DFT results

| Compound | Space group | System | Theory | Calculated smallest direct gap [eV] |
|---|---|---|---|---|
| Rb3CuI2 | Immm | +0.5% biaxial strain in the (001) plane | LDA+U | 2.370 |